Simulation summary

CaSr3S4 (space group P4/mmm) / HSE06 / calculated smallest direct gap: 3.398 eV
Mg2NiO3 (space group P-3m1, trigonal) / r2SCAN+U / B0: 181 GPa
TaO2(OH) (space group P1, triclinic) / r2SCAN / effective mass of electrons: 0.87 m_0
Sr2Pd21As6 (space group Fm-3m, cubic) / r2SCAN / closest Pd–As contact distance: 2.42 Å / shortest Pd–Pd distance: 2.69 Å / closest Sr–Pd contact distance: 2.95 Å